{"formula": "Pt8Cu", "sg": "I4/mmm", "xc": "DFT (LDA)", "cell volume (Z = 2) [Å³]": 260.3}
{"formula": "Pt3CuAl", "sg": "Cmcm", "xc": "DFT (r2SCAN)", "cell volume (Z = 4) [Å³]": 281.2, "volume per atom [Å³]": 14.06}
{"formula": "osbornite (TiN)", "xc": "r2SCAN+SOC", "cell volume [Å³]": 76.25, "number of formula units Z": 4, "volume per atom [Å³]": 9.531}
{"formula": "C12H12Cl4AuN2", "sg": "P-1", "xc": "r2SCAN+D3(BJ)", "cell volume (31 atoms) [Å³]": 358.9, "volume per atom [Å³]": 11.58}
{"formula": "Ga2InN3", "sg": "I-4m2", "xc": "DFT (LDA)", "cell volume [Å³]": 147.8, "number of formula units Z": 2}
{"formula": "Si2CGe", "sg": "R3m", "xc": "MACE-MPA-0 (machine-learned potential)", "cell volume (hexagonal axes, Z = 3) [Å³]": 178.1}
{"formula": "scheelite-type BaWO4", "sg": "I41/a", "xc": "revPBE", "cell volume [Å³]": 433.2, "number of formula units Z": 4}
{"formula": "K2Na2VMo3O12", "sg": "Fmmm", "xc": "DFT (r2SCAN)", "cell volume (Z = 4) [Å³]": 920.0}
{"formula": "Na2Hg2CSe", "sg": "P-6m2", "xc": "vdW-DF-cx", "remark": "doubtful: it relaxed to a cell whose proportions differ from the given one's by over 8%", "cell volume [Å³]": 125.5, "number of atoms in the cell": 6}
{"formula": "Cu4Sn2S2TeSe3", "sg": "P1", "xc": "MACE-MPA-0 (machine-learned potential)", "cell volume [Å³]": 283.3, "number of formula units Z": 1}
{"formula": "B3 AlAs", "xc": "PET-OMAD-S (machine-learned potential)", "cell volume (8 atoms) [Å³]": 183.2}
{"formula": "ScYO3", "sg": "P3m1", "xc": "DFT-PBE", "cell volume (5 atoms) [Å³]": 62.89}